Calculated properties

DFT-r2SCAN gives LaVO2(IO3)4·H2O [P21] a La-site Vzz of 9.98 ×10²¹ V/m², an asymmetry parameter η of the La EFG tensor of 0.92, a modulus of the lanthanum nuclear quadrupole coupling e²Qq/h of 49.7 MHz, a La NQR frequency ν_NQR (highest line) of 9.68 MHz, a V-site Vzz of -6.71 ×10²¹ V/m² and an asymmetry parameter η of the V EFG tensor of 0.67.
r2SCAN shifted to the HSE06 gap + spin-orbit coupling predicts that the aluminum bismuth arsenide Al2BiAs [I-42d, tetragonal] has a refractive index in the long-wavelength limit of 3.33, a high-frequency dielectric constant of 11.1, a refractive index at 589 nm of 4.19, a double refraction at long wavelengths of 0.013, a birefringence at 589 nm of 0.035 and a direct absorption edge (α = 1 μm⁻¹) of 1.27 eV.
DFT-r2SCAN gives Hf4C3N [R-3m] an average volume per atom of 12.3 Å3/atom.
r2SCAN+rVV10 gives Rb2U2HfSe6 [C2/m] an energy above the convex hull of 17 meV per atom, a cohesive energy of the solid of 4.91 eV per atom, a density of 6.08 g cm⁻³ and a ΔEf with SOC of -1.569 eV per atom.